DFT results

α-elemental tin in Fd3̄m by PBE+D3 -> lattice constant a 6.572 Å [lab value: a = 6.48 Å (α)]